{"formula": "ThNbAsH", "sg": "P4/nmm", "xc": "DFT (PBEsol)", "total spin moment per formula unit [μB]": 0.00}
{"formula": "VW2MnB4", "sg": "Pmm2", "xc": "DFT (r2SCAN)", "total magnetic moment [μB per formula unit]": 2.68}
{"formula": "Li8Cu3Cr2O10", "sg": "P1", "xc": "DFT (r2SCAN)", "remark": "another spin order may be lower", "total magnetic moment [μB/formula unit]": 1.01}
{"formula": "Ca2YNiGa3", "sg": "Imm2", "xc": "DFT (PBEsol)", "total magnetization [μB per formula unit]": 0.00}
{"formula": "VS2Cl2", "sg": "C2/m", "xc": "r2SCAN+rVV10", "net moment [μB/formula unit]": 0.00}
{"formula": "TiCo2Pt", "sg": "P4/mmm", "xc": "DFT (r2SCAN)", "magnetic moment [μB per formula unit]": 1.85}
{"formula": "Hf3ZrCo4Ni4In4", "sg": "P-43m", "xc": "r2SCAN+rVV10", "remark": "another spin order may be lower", "M_tot per f.u. [μ_B]": 7.84}
{"formula": "LuNi4As", "sg": "Cmmm", "xc": "DFT (r2SCAN)", "magnetic moment [μB per formula unit]": 0.00}
{"formula": "ScIn6S8", "sg": "Fm-3m", "xc": "DFT (r2SCAN)", "M_tot per f.u. [μ_B]": 0.00}
{"formula": "NaAc3Pt8", "sg": "R3m", "xc": "DFT (r2SCAN)", "total magnetization [μB per formula unit]": 0.00}
{"formula": "A15 V3Si", "sg": "Pm-3n", "xc": "DFT (r2SCAN)", "remark": "the magnetic order is undecided", "total spin moment [μB/formula unit]": 0.75}
{"formula": "MoP2", "sg": "C2/m", "xc": "DFT (r2SCAN)", "magnetic moment [μB/formula unit]": 0.00}
{"formula": "Cu2HgGeTeS3", "sg": "Cm", "xc": "r2SCAN+rVV10", "magnetic moment [μB/formula unit]": 0.00}
{"formula": "KCuZrS3", "sg": "Cmcm", "xc": "r2SCAN+rVV10", "total spin moment per formula unit [μB]": 0.00}
{"formula": "RbAuUSeS2", "sg": "Cmcm", "xc": "r2SCAN+rVV10", "magnetic moment per formula unit [μB]": 0.00}
{"formula": "Zn2TeO5", "sg": "Pna21", "xc": "DFT (r2SCAN)", "total magnetic moment per formula unit [μB]": 0.00}
{"formula": "Mo3Si4", "sg": "I4/mmm", "xc": "DFT (r2SCAN)", "net magnetic moment [μB/formula unit]": 0.00}
{"formula": "CoPtCu2", "sg": "I4/mmm", "xc": "DFT (r2SCAN)", "remark": "another spin order may be lower", "total spin moment [μB per formula unit]": 2.38}
{"formula": "Ce6IrBr10", "sg": "P-1", "xc": "r2SCAN+U", "magnetic moment [μB/formula unit]": 0.00}
{"formula": "LiCo6N4", "sg": "P-6m2", "xc": "DFT (PBE)", "remark": "another spin order may be lower", "magnetic moment [μB/formula unit]": 3.18}
{"formula": "SrFe2Al2O6", "sg": "I4cm", "xc": "DFT (r2SCAN)", "magnetic moment [μB/formula unit]": 0.00}
{"formula": "Ga10SbP9", "sg": "Cm", "xc": "r2SCAN+rVV10", "total magnetic moment per formula unit [μB]": 0.00}
{"formula": "Ca5Ga6O14", "sg": "Cmc21", "xc": "DFT (r2SCAN)", "total spin moment [μB per formula unit]": 0.00}
{"formula": "Li11Mn2O7", "sg": "P1", "xc": "DFT (PBE)", "total spin moment [μB/formula unit]": 0.00}